Calculated properties

Q: What does HSE06+BSE give for BiGaO3 (Cm)?
A: The refractive index at 589 nm with excitons is 2.432.